First-principles data

At the r2SCAN with spin–orbit coupling level, FrRb2PtO4 (space group Immm) shows a magnetic anisotropy constant of 14.5 MJ/m³ and a magnetic anisotropy energy of 16 meV per magnetic atom.
At the r2SCAN level, the InGaP2(110)–PdGa5 interface shows an interface energy of 0.21 J/m².
According to r2SCAN+rVV10, I4mm Pb2ZrTiO6(100) [perovskite (110)] on Pnma LaInO3(100) has a shortest distance across of 2.01 Å.
At the HSE06+D3 level, Y2TeSe2 (space group Immm) shows a calculated band gap of 1.94 eV.
At the HSE06 with spin–orbit coupling level, n-type carriers in C6H6N4O3Pb (space group P-1) (remark: The electrons are so heavy that they may hop rather than move in bands, which the calculation assumes) shows a Seebeck coefficient at 300 K (doping 1e+18 per cm³) of -739 μV/K, a Seebeck coefficient at 300 K (doping 1e+19 per cm³) of -541 μV/K, a Seebeck coefficient at 300 K (doping 1e+20 per cm³) of -342 μV/K and a Seebeck coefficient at 300 K (doping 1e+21 per cm³) of -140 μV/K.
At the r2SCAN+rVV10 level, In0.64Zn0.23W0.13O1.58 glass (remark: a learned potential made the glass; this method failed its lab check; its conductivities tend to be low) shows a Allen-Feldman thermal conductivity at 300 K of 0.731 W/(m K) and a thermal diffusivity at 300 K of 0.294 mm²/s.
At the r2SCAN level, NaBC (space group P-6m2) shows an energy above hull of 27 meV/atom, a cohesive energy of 5.07 eV/atom and a density of 2.68 g/cm³.
According to r2SCAN, the (001) surface of V3Au2 (space group I4/mmm) has a work function of 4.39 eV.
At the r2SCAN level, Fe2As3Se (space group Pm) shows a log moment slope with log volume of 4.71 and a hydrostatic bulk modulus of 99.7 GPa.
According to r2SCAN, YBi3O6 (space group R-3) has an electron Frohlich coupling of 3.20, an electron polaron binding of 161 meV, an electron polaron mass of 2.4 m_e and a mean longitudinal polar phonon of 48 meV.
According to r2SCAN, Y4AlSi4 (space group C2/m) has a formation energy of -0.82 eV per atom.
At the r2SCAN with spin–orbit coupling level, LuOF (space group P21/c) shows a valence spin splitting of 0.00 meV, a valence spin splitting coefficient α of 0.00 eV Å, a conduction spin splitting of 0.00 meV and a conduction spin splitting coefficient α of 0.00 eV Å.
According to r2SCAN with spin–orbit coupling, Co2AsP (space group P21/m) has a spin magnetisation of 0.15 T.
According to r2SCAN, Y2Pt2In (space group P4/mbm) (remark: with spin-orbit coupling) has an energy above competing phases of 38 meV/atom.
At the HSE06 level, Ge2Si2O7 (space group C2/c) shows a calculated band gap of 6.04 eV.
At the r2SCAN level, KSiO2H (space group Cmcm) shows a calculated smallest direct gap of 5.053 eV.
According to r2SCAN+rVV10 and r2SCAN, GeSiAsP (space group P3m1) has a strongest infrared line of 453 cm-1, a strongest infrared line's intensity of 442 km/mol, a total infrared intensity of 556 km/mol and a highest polar longitudinal frequency of 473 cm-1.
According to r2SCAN+U, SrMgCr(PO4)2 (space group P-1) has an elastic constant (C24) of -14.1 GPa, an elastic constant (C25) of 5.1 GPa, an elastic constant (C26) of 12.7 GPa, an elastic constant (C34) of -3.2 GPa, an elastic constant (C35) of 17.6 GPa and an elastic constant (C36) of 5.0 GPa.
At the r2SCAN+rVV10 with HSE06 band edges level, a NaYS2(10-14) [R-3m]/PbF2(110) [Fm-3m] heterostructure shows a valence offset (film less substrate) of 2.29 eV.
At the r2SCAN level, LaTiSbO6 (space group P-31c) shows a bulk modulus of 145 GPa.
At the r2SCAN+rVV10 level, CdGaTe2I (space group Cm) shows a magnetic moment of 0.00 μB per atom.
At the r2SCAN+D3(BJ) level, a 2D sheet of Sn5S6Se4 (space group C2/m) (2L) shows a cleavage energy of 0.30 J/m².
According to r2SCAN, Zr4FeAg (space group P4/mcc) has a shear modulus of 22.3 GPa, a Young's modulus of 62.2 GPa, a Poisson ratio of 0.40, a density of 7.24 g/cm³, a hydrostatic bulk modulus of 99.7 GPa and a universal anisotropy index of 1.7.
According to r2SCAN+rVV10, RbTlMgBr6 (space group P312) has a band centre from the valence band top (filled shells, Br 4p) of -1.07 eV.